Calculated properties

Task: estimate the r²SCAN+rVV10 result for Ra2P2Se6 in R-3m.
Answer: density 5.64 g/cc, E_compound − E_competing phases 23 meV/atom and cohesive energy per atom 3.83 eV/atom

Task: estimate the r²SCAN+rVV10 result for lead platinum iodide (Pb2PtI6) in C2/m.
Answer: density 6.75 g/cc, E_compound − E_competing phases 11 meV/atom and cohesive energy per atom 2.87 eV/atom

Task: estimate the r²SCAN result for magnesium iridium antimonide (MgIrSb) in F-43m.
Answer: density 9.35 g/cc, cohesive energy per atom 4.24 eV/atom and total DOS at the Fermi energy 0.57 per eV per atom

Task: estimate the r²SCAN result for KMn2AsS in I4mm.
Answer: density 3.71 g/cc, E_compound − E_competing phases -20 meV/atom and cohesive energy per atom 3.56 eV/atom

Task: estimate the r²SCAN result for copper scandium selenide (Cu3ScSe3) in C2/m (nonmagnetic calculation).
Answer: density 5.97 g/cc and cohesive energy per atom 4.09 eV/atom
As measured, Cu3ScSe3 (trigonal, P-3) has a density of 6.5 g/cm³ (X-ray).

Q: What does r²SCAN+rVV10 give for intermetallic Pt2CuZn in I4/mmm?
A: The density is 15.83 g/cc, the E_compound − E_competing phases is -8 meV/atom, the cohesive energy per atom is 4.93 eV/atom and the total DOS at the Fermi energy is 0.35 per eV per atom.

Task: estimate the r²SCAN+rVV10 result for CuFeOF3 in P21.
Answer: density 4.84 g/cc and cohesive energy per atom 4.42 eV/atom

Q: What does r²SCAN give for calcium nickel boride (Ca2Ni5B4) in C2/m?
A: The density is 5.28 g/cc, the cohesive energy per atom is 5.10 eV/atom and the total DOS at the Fermi energy is 0.39 per eV per atom.

Task: estimate the r²SCAN+rVV10 result for cesium copper oxide (CsCu3O2) in P-3m1.
Answer: density 4.88 g/cc, E_compound − E_competing phases 3 meV/atom and cohesive energy per atom 3.96 eV/atom

Task: estimate the r²SCAN result for barium magnesium hydride (BaMgH4) in Cmcm.
Answer: density 3.39 g/cc, E_compound − E_competing phases 5 meV/atom and cohesive energy per atom 2.69 eV/atom

Task: estimate the r²SCAN+U result for cesium barium vanadium fluoride (Cs2Ba2V3F12) in P-3m1.
Answer: density 5.09 g/cc and E_compound − E_competing phases 52 meV/atom

Q: What does r²SCAN give for ZnB2S4 in I-4?
A: The density is 3.25 g/cc, the E_compound − E_competing phases is 34 meV/atom and the cohesive energy per atom is 4.27 eV/atom.

Q: What does r²SCAN give for hafnium tantalum carbide (Hf3TaC4) in Pm-3m?
A: The density is 13.13 g/cc, the cohesive energy per atom is 8.19 eV/atom and the total DOS at the Fermi energy is 0.18 per eV per atom.

Q: What does r²SCAN+U give for Li3MnBr5 in P1?
A: The density is 3.14 g/cc and the E_compound − E_competing phases is 40 meV/atom.

Task: estimate the r²SCAN result for Fe2VO5 in P-1.
Answer: density 4.45 g/cc, E_compound − E_competing phases 75 meV/atom and cohesive energy per atom 5.49 eV/atom

Task: estimate the r²SCAN result for Gd2UO3N2 in R-3m.
Answer: density 9.70 g/cc, E_compound − E_competing phases 66 meV/atom and cohesive energy per atom 6.80 eV/atom